r2SCAN+U predicts that MnMg2GeO6 in R3, rhombohedral has a heat of formation of -2.41 eV/atom.

vdW-DF3-opt2 gives KOH in P21/c, monoclinic a heat of formation of -1.45 eV/atom. Experiment gives KOH (orthorhombic) a formation enthalpy of -425 kJ/mol.

r2SCAN+rVV10 gives Pt(111) on top of Na4OI2(001) a smallest cross-interface atomic separation of 2.77 Å and an interfacial dipole shift of 1.89 eV.

r2SCAN+U predicts that NpCrHgO6 in C2/c, monoclinic has an unsigned on-site spin magnetic moment (Cr, w/ SOC) of 1.68 μB, an unsigned on-site spin magnetic moment (Np, w/ SOC) of 0.97 μB and a net spin moment with SOC of 2.94 μB per formula unit.

r2SCAN+rVV10 predicts that SnNi5S2 in I4/mmm, tetragonal has a N(EF) of 0.41 per eV per atom.

r2SCAN gives PtYbSb in F-43m, cubic a bare conduction-electron plasma energy Ep of 2.64 eV, a lowest plasmon energy of 14.08 eV, an αs (opaque sample) of 60 %, a daylight transmittance of a 10 nm film of 38 % and a mean imaginary part of the interband dielectric function from 800 to 2500 nm of 9.6.

r2SCAN predicts that RhIrO4 in Cmmm (remark: metallic, and in good metals electrons carry most of the heat) has a Pugh ratio (K/G) of 2.60, a longitudinal speed of sound of 6.65 km s⁻¹, a shear sound velocity of 3.35 km s⁻¹, an average speed of sound of 3.76 km s⁻¹, a Debye temperature of 511 K and a glass limit of κ_lat of 1.5 W/(m·K).

HSE06 gives Mn3V(PO4)6 in R3 a theoretical lowest direct bandgap of 0.25 eV.

r2SCAN gives ZnIrMg6 in I4/mmm, tetragonal an interband contribution to ε2 at 0.5 eV of 51, an interband contribution to ε2 at 0.75 eV of 56, an interband contribution to ε2 at 1 eV of 45, an interband contribution to ε2 at 1.25 eV of 40, an interband contribution to ε2 at 1.5 eV of 27 and an interband contribution to ε2 at 2 eV of 22.

r2SCAN gives Al2Ag2STe3 in P1, triclinic (P1 order with 42% unlike pairs) a hole effective mass (harmonic mean over directions) of 0.398 m_e and an E − E(C2 ordering) of 8.044 meV atom⁻¹.

r2SCAN+D3(BJ) gives WSSe in P-6m2, hexagonal (+3.6% shear strain between [1-100] and [0001]) a lowest optical phonon frequency at Γ (imaginary shown as negative) of 21.17 1/cm.

r2SCAN gives V2GaSn in P4/mmm a ΔE vs. competing phases of 122 meV atom⁻¹, an E_coh per atom of 3.95 eV/atom and an electronic density of states at the Fermi level N(EF) of 0.46 per eV per atom.

r2SCAN+rVV10 with HSE06 band edges predicts that P4/nmm BiOCl(001) on Fd-3m Ge(100), fit 3 has an Ev(BiOCl) - Ev(Ge) of -3.42 eV and an Ec(BiOCl) - Ec(Ge) of -0.729 eV.

r2SCAN gives Ga2AuCa5 in I4/mcm, tetragonal a density of states at the Fermi level with spin-orbit coupling of 0.68 per eV per atom.

r2SCAN+rVV10 with HSE06 band edges predicts that CdCN2(01-12) deposited on SrS(100) has an Ev(CdCN2) - Ev(SrS) of -0.31 eV and an Ec(CdCN2) - Ec(SrS) of -0.13 eV.

r2SCAN predicts that LiBa2Ge3 in Fddd has a formation energy relative to the convex hull of 0.0 meV atom⁻¹, an E_coh per atom of 3.55 eV/atom and a density ρ of 4.93 g/cc.

r2SCAN predicts that Al2Cu3Pt3 in Pmmm, orthorhombic has a Pt 5d PDOS at EF (states/eV/Pt atom) of 0.17, a Cu 3d PDOS at EF (states/eV/Cu atom) of 0.12 and an Al 3p PDOS at EF (states/eV/Al atom) of 0.27.

r2SCAN predicts that NiCoHf4 in I422, tetragonal has a N(EF) of 0.64 per eV per atom.

HSE06 predicts that K6SrCl8 in Fm-3m has a heat of formation of -2.20 eV/atom.

PBEsol gives SnZnAsP in I212121, orthorhombic (+2.4% uniaxial strain along [100]) (remark: doubtful: the gap is so narrow that the bands may be inverted) a hole effective mass (harmonic mean over directions) of 0.056 m_e.

r2SCAN predicts that Cr2Co3Ir3 in P-6m2 has a ħω_p of 3.97 eV, an RMS Fermi velocity of 3.33 ×10⁵ m/s, a ρ·λ of 11.7 ×10⁻¹⁶ Ω m², a lowest free-carrier plasma energy of 3.96 eV, a highest plasma frequency ωp in any direction of 3.99 eV and a resistivity scaling figure of merit ρλ for the best axis of 10.6 ×10⁻¹⁶ Ω m².

HSE06 + spin-orbit coupling gives conduction electrons in Mg2BN2Br in C2/c, monoclinic a thermopower S with 1e+18 carriers/cm³ at 300 K of -357 μV K⁻¹, a thermopower S with 1e+19 carriers/cm³ at 300 K of -171 μV K⁻¹ and a thermopower S with 1e+20 carriers/cm³ at 300 K of -49 μV K⁻¹.

HSE06 predicts that La4MgTi3O12 in P-1 has a theoretical bandgap energy of 1.50 eV.

HSE06 + spin-orbit coupling gives conduction electrons in pyrite-type PtAs2 a thermopower S with 1e+18 carriers/cm³ at 900 K of -146 μV K⁻¹, a thermopower S with 1e+19 carriers/cm³ at 900 K of -331 μV K⁻¹, a thermopower S with 1e+20 carriers/cm³ at 900 K of -188 μV K⁻¹ and a thermopower S with 1e+21 carriers/cm³ at 900 K of -107 μV K⁻¹.

r2SCAN gives Sr3Ag4Si4 in Immm an abs. cross section per particle volume (small sphere in water, 400–700 nm) of 23 μm²/μm³ and an abs. cross section per particle volume (small sphere in water, 700–1350 nm) of 11 μm²/μm³.

r2SCAN + spin-orbit coupling predicts that IrSnCuS4 in Imma, orthorhombic (remark: The undoped crystal's own electrons and holes change the coefficient by 10 μV/K or more up to 10¹⁹ per cm³ at 900 K, and the second set's often at heavier doping and lower temperature too. Those values hang on the gap, and on giving electrons and holes the same relaxation time. r2SCAN usually makes a gap too narrow. HSE06 gives these bands a gap of 1.54 eV) has a S (undoped, 600 K) of -311 μV K⁻¹ and a S (undoped, 900 K) of -323 μV K⁻¹.

r2SCAN+rVV10 with HSE06 band edges predicts that single-layer ZrSe3 contacted by Pd(100) (remark: the sheet didn't stay whole; this method failed a lab check: a barrier's change between two contacts, against spectra) has a Schottky barrier height for electrons of 0.391 eV and a Schottky barrier height for holes of 0.833 eV.

r2SCAN+rVV10 with HSE06 band edges predicts that a magnesium-site vacancy (VMg) in Cd2Mg2Te3Se in C2, monoclinic (remark: further charges may be stable) has a ZPL (e⁻ capture at q = -1) of 1.10 eV, a reorganisation energy λ for electron capture by a centre of charge -1 of 0.41 eV, a mean energy of the phonons coupled to electron capture by a center of charge -1 of 16 meV, a Huang–Rhys factor S (lower bound, electron capture, q = -1) of 26.0, a classical barrier height Eb for radiationless electron capture at defect charge -1 of 0.29 eV and an Eem (radiative e⁻ capture, initial charge -1) of 0.69 eV.

HSE06 gives Be2MgS3 in Cc, monoclinic a magnetic moment of 0.00 μB per atom.

PBEsol predicts that MoCrNb in Imma, orthorhombic has a bulk modulus B of 239 GPa.

HSE06 predicts that NiAg2CuO4 in P2/m has a magnetic moment of 0.37 μB per atom.

r2SCAN+rVV10 gives AgYTe2 in P-421m, tetragonal (at 300 K) a lattice thermal conductivity of 1.1 W/(m·K), a monoisotopic lattice thermal conductivity of 1.1 W/(m·K), a κ_lat (grain size 100 nm) of 0.84 W/(m·K), a thermal diffusivity due to phonons of 0.82 mm²/s, a volumetric heat capacity at constant volume of 1.38 MJ/(m³ K) and an anharmonic phonon linewidth as a percentage of phonon frequency (weighted by heat capacity) of 4.6.